Computed values

## orthorhombic CrFe5 [Cmmm]
r2SCAN results
3d-projected electron count per Cr site in the occupied bands: 5.1
E_F-referenced center of mass of the occupied Cr 3d partial DOS: -3.09 eV
3d-projected electron count per Fe site in the occupied bands: 6.7
E_F-referenced center of mass of the occupied Fe 3d partial DOS: -2.73 eV

## trigonal Ba3SrNb2O9 [P-3m1], Sc substituting for Nb, 1 in 4
WC results
net spin magnetic moment per cell: 1.994 Bohr magnetons
largest local spin magnetic moment μ_spin: 0.377 Bohr magnetons

## vanadium aluminum carbide MAX phase [P63/mmc], dilute F substituting for C
r2SCAN results
solution energy at the solubility limit: 4.11 eV
misfit volume ΔV: 1.2 Å³ per solute atom

## monoclinic ScUCl6 [C2/m]
r²SCAN+rVV10 results
net magnetic moment μ: 0.00 μB/atom

## diamond cubic Si [Fd-3m], N on Si's site next to N on Si's site
HSE06 results
total magnetisation (charge state 0): 0 Bohr magnetons

## rhombohedral Ag5I4Cl [R3m]
r²SCAN+rVV10 results
closest Ag–Cl contact distance: 2.58 Å
closest Ag–I contact distance: 2.80 Å

## tetragonal ZrTiAgAu [P4mm]
r2SCAN results
density of states at the Fermi level with spin-orbit coupling: 0.55 per eV per atom

## tetragonal Zr4Fe4Si7 [I4/mmm]
r2SCAN results
compression modulus: 158 GPa

## chalcopyrite InAlAs2 [I-42d], interstitial Al
r²SCAN+rVV10 with HSE06 band edges results
ZPL of the conduction-band-to-defect transition (initial charge state +3): 0.95 eV
E_rel (e⁻ capture at q = +3): 0.08 eV
vertical emission energy for radiative electron capture by the +3 state: 0.87 eV
FWHM at room temperature of the luminescence from electron capture by a centre of charge +3: 0.15 eV

## ZrNi2Hg3 [P6/mmm]
PBEsol results
DOS near E_F (about ±0.2 eV): 0.774 states/eV per atom

## monoclinic calcium metatantalate (CaTa2O6) [C2/m], at 300 K
r2SCAN results
κ_L along a: 6.9 W/(m·K)
phonon thermal conductivity along b: 12 W/(m·K)
LTC along the c-axis: 4.6 W/(m·K)

## orthorhombic lanthanum scandate, (100) face
band alignment (HSE06, as a correction to r²SCAN+rVV10) results
HSE06 limiting barrier height for carriers from InP: 1.35 eV
HSE06 valence band offset (hole barrier) from InP at the most stable surface: 1.35 eV
HSE06 CBO vs. InP at the lowest-energy facet: 3.09 eV

## zinc blende indium(III) phosphide [F-43m], indium–phosphorus divacancy (V_In–V_P)
r2SCAN results
remark: v_In(0) can rearrange into a lower defect; the host may rearrange around v_In(0); v_In can rearrange into a lower defect
E_bind for (V_In-V_P)• formed from V_In× + V_P• (energy released on pairing): 1.87 eV

## rock-salt ZrN [Fm-3m], H substituting for N, 1 in 16
LDA results
remark: doubtful: it includes the strain energy of another functional's geometry
ΔE_sub: 3.46 eV

## tetragonal La3RuN5 [P4/ncc]
r²SCAN+rVV10 results
compression modulus: 111 GPa

## ushkovite (MgFe2(PO4)2(OH)2·8H2O)
r²SCAN+U results
Néel temperature T_N: 43 K
magnetic transition temperature (MFA): 220 K
Weiss temperature: -235 K
magnon band width: 24 meV
max. magnon speed: 12 km/s

## monoclinic Ag2HgSnTe2Se2 [C2], Se vacancy, in the growth that favours it most
r²SCAN+rVV10 with HSE06 band edges results
remark: further charges may be stable
formation energy (E_F = E_g/2): 1.10 eV

## orthorhombic bismuth metasilicate [Cmc21], (100) face, half a plane of O termination above Bi
r2SCAN results
vertical relaxation of surface oxygen (negative towards the centre of the slab): -0.46 Å

## rhombohedral CaPb2Br6 [R-3m]
r²SCAN+rVV10 results
effective mass of conduction electrons within the a–b plane: 0.33 m₀
c-axis electron effective mass: 8.8 m₀

## monoclinic La4N2O3 [C2/m], (010) face, 3.7 Å film
LDA results
surface electron affinity χ: 1.78 eV

## tetragonal PuCoBC [P4/nmm]
r2SCAN results
magnitude of the Pu spin magnetic moment with spin-orbit coupling: 3.61 Bohr magnetons
net spin magnetisation including spin-orbit coupling: 3.92 μB per formula unit

## RbNiSe2 [I-4m2]
AM05 results
average volume per atom: 25.2 A^3/atom

## AgCuCdSiSe4 [I-4]
r²SCAN shifted to the HSE06 gap results
calculated E_onset − E_g: 0.04 eV
optical absorption edge at 10 μm⁻¹ (direct transitions only): 2.64 eV
α_dir(589 nm): 5.0 per μm
ideal solar cell efficiency η (thickness L = 0.5 μm, direct absorption): 31.0 %

## Tl2TeCl6 [Fm-3m], holes
HSE06 + spin-orbit coupling results
Seebeck coefficient at room temperature and a carrier concentration of 1e+18 cm⁻³: 735 μV/K
Seebeck coefficient at room temperature and a carrier concentration of 1e+19 cm⁻³: 536 μV/K
Seebeck coefficient at room temperature and a carrier concentration of 1e+20 cm⁻³: 337 μV/K
Seebeck coefficient at room temperature and a carrier concentration of 1e+21 cm⁻³: 135 μV/K

## monoclinic LiTlOs2O8 [C2/m]
r2SCAN results
Curie point: 9.3 K
magnetic transition temperature (MFA): 12 K
Weiss temperature: 12 K
magnon band width: 13 meV

## monoclinic Sc2Ir2Ga3Ge [Cm]
r2SCAN results
3d-projected electron count per Sc site in the occupied bands: 1.8
E_F-referenced center of mass of the occupied Sc 3d partial DOS: -2.23 eV
5d-projected electron count per Ir site in the occupied bands: 8.1
E_F-referenced center of mass of the occupied Ir 5d partial DOS: -2.92 eV
4s-projected electron count per Ga site in the occupied bands: 1.1
E_F-referenced center of mass of the occupied Ga 4s partial DOS: -7.04 eV

## orthorhombic InGa4P4Sb [Imm2], +2% biaxial strain in the (001) plane
PET-MAD-S 1.6+D3(BJ) (machine-learned potential) results
average volume per atom: 22.7 A^3/atom

## C15H10BrClO [P-1]
r²SCAN + spin-orbit coupling results
spin-orbit-induced spin splitting in the valence band: 0.00 meV
valence-band spin-splitting coefficient α: 0.00 eV Å
energy separation of the spin-split conduction bands: 0.00 meV
spin-splitting coefficient α for conduction electrons: 0.00 eV Å

## rhombohedral SrLu2HfO6 [R-3]
r2SCAN results
elastic Debye temperature θ_D: 388.8 K

## orthorhombic RhCu5Au6 [Immm]
r2SCAN results
density of states at the Fermi level with spin-orbit coupling: 0.40 per eV per atom

## trigonal Ba3HoPu2O9 [P-3m1]
r2SCAN results
closest Pu–O contact distance: 2.13 Å
closest Ho–O contact distance: 2.22 Å
closest Ba–O contact distance: 3.02 Å

## Rb6BiSb [P-6m2]
r²SCAN shifted to the HSE06 gap + spin-orbit coupling results
ordinary index n_o at 589 nm (E ⊥ c): 2.42
index of refraction along c at a wavelength of 589 nm: 2.76